{"formula": "CsO3Cl", "sg": "R3m", "xc": "LDA", "electron effective mass [m_0]": 1.49}
{"formula": "zinc-blende BeS", "sg": "F-43m", "xc": "PBE", "electron effective mass [m_0]": 0.37}
{"formula": "AgNCO", "sg": "R3m", "case": "constrained to the NaNCO lattice", "xc": "r2SCAN", "electron effective mass [m_0]": 0.63}
{"formula": "ordered ZnS0.5Te0.5", "sg": "R3m", "case": "under uniaxial strain of -1.5% in the [0001] direction", "xc": "WC", "remark": "doubtful: the gap is so narrow that the bands may be inverted", "electron effective mass [m_0]": 0.11}
{"formula": "Li2CuSb", "sg": "F-43m", "case": "+2% uniaxial strain along [111]", "xc": "PBEsol", "electron effective mass [m_0]": 0.47}
{"formula": "AgI", "sg": "R3m", "xc": "r2SCAN+D4", "electron effective mass [m_0]": 0.26, "expt.": "AgI (phase not stated): electron mass 0.53 m_e (weighted average over directions)"}
{"formula": "ZnSe", "case": "at p = 0.5 GPa", "xc": "GLLB-SC", "electron effective mass [m_0]": 0.12, "expt.": "ZnSe (F-43m) at ambient pressure: electron mass 0.16 m_e (298 K, density-of-states)"}
{"formula": "β-SiC", "case": "(001) plane strained biaxially by +1%, remaining dimensions unchanged", "xc": "r2SCAN", "remark": "doubtful: the result may have an error that comes from the set-up or the analysis", "electron effective mass [m_0]": 0.30, "expt.": "unstrained SiC (zincblende, F-43m): electron mass 0.31 m_e"}
{"formula": "alpha-PtO2", "sg": "P-3m1", "xc": "vdW-DF-C09", "electron effective mass [m_0]": 0.79}
{"formula": "BiCl3", "sg": "P6322", "xc": "r2SCAN+D4", "electron effective mass [m_0]": 0.54}
{"formula": "KSnP", "sg": "P63mc", "xc": "PBEsol", "remark": "doubtful", "electron effective mass [m_0]": 0.31}
{"formula": "NaLi2As", "sg": "Fm-3m", "xc": "PBEsol", "electron effective mass [m_0]": 0.29}
{"formula": "Bi2InS4Cl", "sg": "C2/m", "xc": "r2SCAN", "electron effective mass [m_0]": 0.28}
{"formula": "O3-NaScO2", "xc": "r2SCAN", "electron effective mass [m_0]": 1.23}
{"formula": "SrCaMg4Sb4", "sg": "C2/m", "xc": "WC", "remark": "doubtful", "electron effective mass [m_0]": 0.30}
{"formula": "BiSb3Te6", "sg": "Cm", "case": "2D sheet, thickness 1 layer", "xc": "PBE+D3(BJ)", "electron effective mass [m_0]": 0.10}
{"formula": "ordered Sn0.2Si0.8C", "sg": "P3m1", "case": "(0001) plane strained biaxially by +1.5%, remaining dimensions unchanged", "xc": "vdW-DF-C09", "electron effective mass [m_0]": 0.33}
{"formula": "wurtzite BN", "case": "+0.75% [11-20]/[0001] shear strain", "xc": "PBEsol", "electron effective mass [m_0]": 0.41}
{"formula": "InAl2PAs2", "sg": "I-4m2", "xc": "PBEsol", "electron effective mass [m_0]": 0.11}
{"formula": "K2ZrO3", "sg": "C2/m", "xc": "r2SCAN", "electron effective mass [m_0]": 1.14}
{"formula": "double perovskite Cs2AgAsCl6", "xc": "r2SCAN+rVV10", "electron effective mass [m_0]": 0.36}
{"formula": "zinc-blende ZnS", "sg": "F-43m", "case": "+3% uniaxial strain along [001]", "xc": "PBEsol", "electron effective mass [m_0]": 0.17, "expt.": "unstrained ZnS (cubic, F-43m): electron mass 0.34 m_e"}
{"formula": "SrLaCuS3", "sg": "Pnma", "xc": "r2SCAN", "electron effective mass [m_0]": 0.99}
{"formula": "ordered InTe0.5Se0.5", "sg": "R3m", "case": "2D sheet, 3-layer slab", "xc": "r2SCAN+D3(BJ)", "electron effective mass [m_0]": 0.16}